r2SCAN predicts that the Mössbauer signal from 119Sn nuclei in TiTa5Sn2 [P-4m2, #115] has a tin isomer shift referenced to SnO2 or CaSnO3 of 1.30 mm/s, a Sn quadrupole splitting of 0.03 mm/s, an EFG tensor eigenvalue V_zz for Sn of -0.30 ×10²¹ V/m² and a Sn-site field-gradient asymmetry parameter of 0.97.